Simulation summary

Task: estimate the r²SCAN result for a self-trapped hole in RbYO2 (R-3m).
Answer: energy gain upon self-trapping 0.51 eV, level position above the VBM 1.40 eV and lattice deformation energy 0.89 eV